Within DFT (r2SCAN), antifluorite Na2S (space group Fm-3m) is found to have a unit cell volume of 276.0 Å³ and a number of atoms in the cell of 12.
Within DFT (r2SCAN), Ta$_5$Mo$_2$C$_8$ (space group I4/mmm, #139) is found to have a unit cell volume of 341.4 Å³ and a number of formula units Z of 2.
YInGa$_2$O$_6$ (space group Cm, #8) was studied in DFT (PBE), where its unit cell volume (20 atoms) equals 255.6 Å³ and its volume per atom equals 12.78 Å³.
Within DFT (r2SCAN), GdAu (space group Pm-3m) is found to have a unit cell volume (2 atoms) of 47.42 Å³.
Os$_3$Si (space group P4/mmm, #123) was studied in DFT (r2SCAN), where its unit cell volume (4 atoms) equals 53.40 Å³ and its volume per atom equals 13.35 Å³.
Ni$_2$SeS (space group P$\bar{6}$m2, #187) was studied in r²SCAN+rVV10, where its unit cell volume equals 59.60 Å³, its number of formula units Z equals 1 and its volume per atom equals 14.90 Å³.
titanium dioxide-II was studied in DFT (PBE), where its unit cell volume equals 126.0 Å³ and its number of formula units Z equals 4.
Within MS2, BaSrOSe (space group P4/mmm) is found to have a unit cell volume (4 atoms) of 108.8 Å³ and a volume per atom of 27.21 Å³.
Within SevenNet-0 (machine-learned potential), FePtNi$_4$ (space group Cmmm, #65) is found to have a unit cell volume (12 atoms) of 141.4 Å³.
Within DFT (PBEsol), Sr$_3$CaBi$_6$ (space group C2, #5) is found to have a unit cell volume (20 atoms) of 672.8 Å³.
Within DFT (PBEsol), C54 titanium digermanide is found to have a unit cell volume of 372.1 Å³ and a number of formula units Z of 8.
IrPt$_3$Ge$_2$Si$_2$ (space group Pm, #6) was studied in PET-MAD-S 1.6 (machine-learned potential), where its unit cell volume equals 125.2 Å³ and its number of formula units Z equals 1.